Simulation summary

## Cr-Ni-Pt compound Cr2NiPt6 (Fmmm, orthorhombic)
r2SCAN results
volume: 14.3 Å³ per atom

## Cs-Rb-Mg-Sn compound CsRbMgSn (Amm2, orthorhombic)
r2SCAN results
volume: 45.9 Å³ per atom